DFT results

compound	symmetry	theory	result
ordered Cd₀.₅Zn₀.₅Se₀.₅Te₀.₅	R3m	WC	volume of the conventional unit cell (hexagonal axes) 342.1 Å³; number of atoms in the cell 12
ordered Mg₀.₇₅Zn₀.₂₅O	Pm3̄m	DFT (PBE)	cell volume (8 atoms) 78.00 Å³
β-Si3N4	P63/m	SevenNet-0+D3(BJ) (machine-learned potential)	cell volume (14 atoms) 146.4 Å³
C31H16Br2N9	P-1	rVV10	cell volume V (Z = 2) 1377 Å³